DFT results

We ran RPBE on the PtGe₄(010) surface [No. 68] and found that its energy of hydrogen adsorption with the revised Perdew–Burke–Ernzerhof (RPBE) functional is 0.075 eV, its CO adsorption energy using the revised PBE functional of Hammer, Hansen and Nørskov is -0.46 eV and its ΔE(*H) − ΔE(*CO) (GGA-RPBE) is 0.53 eV. We ran RPBE on the (110) surface of Heusler Co2FeGe [Fm-3m] and found that its energy of hydrogen adsorption with the revised Perdew–Burke–Ernzerhof (RPBE) functional is -0.56 eV, its OH adsorption energy using the revised PBE functional of Hammer, Hansen and Nørskov is -0.14 eV and its ΔE(*H) − ΔE(*OH) (GGA-RPBE) is -0.42 eV. When the Co₃Al₃Si(101̄1) surface [No. 166] is calculated with RPBE, the energy of hydrogen adsorption with the revised Perdew–Burke–Ernzerhof (RPBE) functional is -0.53 eV, the CO adsorption energy using the revised PBE functional of Hammer, Hansen and Nørskov is -1.62 eV and the ΔE(*H) − ΔE(*CO) (GGA-RPBE) is 1.09 eV. We ran RPBE on the Zr₄Co₄Si₇(110) surface [No. 139] (slab: large) and found that its energy of hydrogen adsorption with the revised Perdew–Burke–Ernzerhof (RPBE) functional is -0.857 eV.